Computed values

HSE06+D3(BJ) predicts that arsenic incorporated on the tellurium sublattice (As(Te)) (site 2 of 2) in triclinic ordered GaTe₀.₂₅Se₀.₆₂₅S₀.₁₂₅ (space group P1, no. 1) (1 of 4 replaced) (remark: doubtful: it includes the strain energy of another functional's geometry) has a substitution energy of 1.0 eV.
vdW-DF-cx predicts that zinc incorporated on the aluminum sublattice (Zn(Al)) in tetragonal Ba₃AlO₅ (space group I4/mcm, no. 140) (1 of 8 replaced) (remark: doubtful: it includes the strain energy of another functional's geometry) has a substitution energy of 5.7 eV.
PET-MAD-S 1.6 (machine-learned potential) gives hafnium incorporated on the scandium sublattice (Hf(Sc)) in tetragonal ScTa₂Al₄ (space group I4/mmm, no. 139) (1 of 4 replaced) a substitution energy of 0.3 eV.
PET-OMat-S (machine-learned potential) predicts that As substituting for P (3-fold site) in WNiP (space group P31m) (1 in 9) has a substitution energy of 1.4 eV.
r²SCAN+D3(BJ)-ATM+SOC predicts that P substituting for Se (site 2 of 2) in NbSe2 (space group P63/mmc) (1 in 32) (remark: doubtful: the cells may differ in a second way, such as a distortion that only some of them made, so their differences needn't come from the stated change) has a substitution energy of 1.4 eV.
LDA gives chlorine incorporated on the selenium sublattice (Cl(Se)) in rhombohedral PtBi₂Se (space group R-3m, no. 166) (1 of 7 replaced) (remark: doubtful: it includes the strain energy of another functional's geometry) a substitution energy of -0.9 eV.
AM05 predicts that Hg substituting for Au (next to 1 Au, 1 In and 6 Sn) in Au2InSn3 (space group P-6m2) (1 in 12) (remark: doubtful: it includes the strain energy of another functional's geometry) has a substitution energy of 0.6 eV.
r²SCAN+SOC predicts that yttrium incorporated on the zirconium sublattice (Y(Zr)) (11-fold site) in trigonal Zr₆Bi₂As (space group P31m, no. 157) (1 of 18 replaced) (remark: doubtful: it includes the strain energy of another functional's geometry) has a substitution energy of -0.5 eV.
OFR2 predicts that Sn substituting for In in InGa3 (space group P4mm) (1 in 8) (remark: doubtful: it includes the strain energy of another functional's geometry) has a substitution energy of 0.1 eV.
HSE06 predicts that germanium incorporated on the indium sublattice (Ge(In)) in orthorhombic Ba₅Pt₂In (space group Fmmm, no. 69) (1 of 4 replaced) has a substitution energy of -0.2 eV.
HSE06 gives Al substituting for Ge in a sheet of SnGeTe3 (1 in 6) a substitution energy of -0.6 eV.
WC predicts that Al substituting for Ge in BaAu3Ge (space group C2/m) (1 in 6) (remark: doubtful: it includes the strain energy of another functional's geometry) has a substitution energy of -0.4 eV.
r2SCAN predicts that zirconium incorporated on the titanium sublattice (Zr(Ti)) in hexagonal TiPo (space group P6₃/mmc, no. 194) (1 of 18 replaced) (remark: doubtful: it relaxed to a cell whose proportions differ from the given one's by over 8%) has a substitution energy of -1.2 eV.
PBEsol gives Co substituting for Mn (site 1 of 2) in BiInMn2O6 (space group R3) (1 in 8) a substitution energy of 1.7 eV.
r²SCAN+SOC predicts that indium incorporated on the aluminum sublattice (In(Al)) (site 2 of 4) in rhombohedral Al₄HfZr₂C₆ (space group R3m, no. 160) (1 of 16 replaced) (remark: doubtful: it includes the strain energy of another functional's geometry) has a substitution energy of 2.3 eV.
rev-vdW-DF2 predicts that bismuth incorporated on the selenium sublattice (Bi(Se)) (site 3 of 5) in monoclinic NbMo₃S₃Se₅ (space group Cm, no. 8) (1 of 10 replaced) (remark: doubtful: it includes the strain energy of another functional's geometry) has a substitution energy of 2.2 eV.
PBEsol gives bromine incorporated on the selenium sublattice (Br(Se)) (4-fold site) in Chevrel-phase Mo₆BiSe₈ (1 of 16 replaced) a substitution energy of 0.2 eV.
BEEF-vdW predicts that P substituting for N (site 1 of 3) in ScHf4N5 (space group C2/m) (1 in 15) (remark: doubtful: it includes the strain energy of another functional's geometry) has a substitution energy of 3.0 eV.
PBEsol predicts that indium incorporated on the germanium sublattice (In(Ge)) in monoclinic Cs₂GeSb₂ (space group C2/c, no. 15) (1 of 6 replaced) has a substitution energy of 0.1 eV.
vdW-DF3-opt1 predicts that potassium incorporated on the cesium sublattice (K(Cs)) in tetragonal CsZn₄P₃ (space group P4/mmm, no. 123) (1 of 4 replaced) (remark: doubtful: it includes the strain energy of another functional's geometry) has a substitution energy of 0.3 eV.
WC predicts that Sn substituting for Te in stannite Cu2HgSiTe4 (space group I-42m) (1 in 16) (remark: doubtful: it includes the strain energy of another functional's geometry) has a substitution energy of 1.3 eV.
PET-MAD-S 1.6 (machine-learned potential) predicts that antimony incorporated on the tellurium sublattice (Sb(Te)) (next to 1 Nb and 2 W) in orthorhombic NbW₂MoTe₈ (space group Pmm2, no. 25) (1 of 16 replaced) (remark: doubtful: it includes the strain energy of another functional's geometry) has a substitution energy of 1.1 eV.